DFT results

Formula & Space group & Method & Result \\
\hline
SnGeSe4 & C2 & r2SCAN & one-third of the trace of the high-frequency dielectric tensor 6.405; polarization-averaged long-wavelength refractive index 2.531 \\
CaBi2 & Cmcm & RPBE & ΔE$_{f}$ -0.51 eV/atom \\